Computed values

r2SCAN+rVV10 run on GdCsTe4 in P4/nbm, at 300 K finished: wavenumber below which modes carry 50% of the heat in a polycrystal with 100 nm grains = 35 1/cm, wavenumber below which modes carry 90% of the heat in a polycrystal with 100 nm grains = 73 1/cm
DFT-r2SCAN run on PtSi3As2 in P1, at 600 K finished: wavenumber below which modes carry 50% of the heat in a polycrystal with 100 nm grains = 75 1/cm, wavenumber below which modes carry 90% of the heat in a polycrystal with 100 nm grains = 119 1/cm
r2SCAN+rVV10 run on EuCl3 in P21/m, at 300 K finished: wavenumber below which modes carry 50% of the heat in a polycrystal with 100 nm grains = 47 1/cm, wavenumber below which modes carry 90% of the heat in a polycrystal with 100 nm grains = 168 1/cm
r2SCAN+rVV10 run on Ba4Sb2O in I4mm, at 300 K finished: wavenumber below which modes carry 50% of the heat in a polycrystal with 100 nm grains = 43 1/cm, wavenumber below which modes carry 90% of the heat in a polycrystal with 100 nm grains = 202 1/cm
DFT-r2SCAN run on Ac4O2S3F2 in P-3m1, at 300 K finished: wavenumber below which modes carry 50% of the heat in a polycrystal with 100 nm grains = 70 1/cm, wavenumber below which modes carry 90% of the heat in a polycrystal with 100 nm grains = 133 1/cm
DFT-r2SCAN run on VYS3 in Pnma, at 300 K finished: wavenumber below which modes carry 50% of the heat in a polycrystal with 100 nm grains = 77 1/cm, wavenumber below which modes carry 90% of the heat in a polycrystal with 100 nm grains = 205 1/cm
r2SCAN+rVV10 run on MgBa2P2 in Ibam, at 300 K finished: wavenumber below which modes carry 50% of the heat in a polycrystal with 100 nm grains = 48 1/cm, wavenumber below which modes carry 90% of the heat in a polycrystal with 100 nm grains = 182 1/cm
DFT-r2SCAN run on PtRb2C2 in P-3m1, at 300 K finished: wavenumber below which modes carry 50% of the heat in a polycrystal with 100 nm grains = 91 1/cm, wavenumber below which modes carry 90% of the heat in a polycrystal with 100 nm grains = 413 1/cm
DFT-r2SCAN run on Cu2CdSnSe2S2 in Fmm2, at 300 K finished: wavenumber below which modes carry 50% of the heat in a polycrystal with 100 nm grains = 37 1/cm, wavenumber below which modes carry 90% of the heat in a polycrystal with 100 nm grains = 85 1/cm
r2SCAN+rVV10 run on LuSBr in Pmmn, at 600 K finished: wavenumber below which modes carry 50% of the heat in a polycrystal with 100 nm grains = 54 1/cm, wavenumber below which modes carry 90% of the heat in a polycrystal with 100 nm grains = 184 1/cm
r2SCAN+rVV10 run on Ba4TeSe3 in Pmmm, at 300 K finished: wavenumber below which modes carry 50% of the heat in a polycrystal with 100 nm grains = 55 1/cm, wavenumber below which modes carry 90% of the heat in a polycrystal with 100 nm grains = 91 1/cm
r2SCAN+U run on CoZnSr3O6 in C2/c, at 600 K finished: wavenumber below which modes carry 50% of the heat in a polycrystal with 100 nm grains = 73 1/cm, wavenumber below which modes carry 90% of the heat in a polycrystal with 100 nm grains = 245 1/cm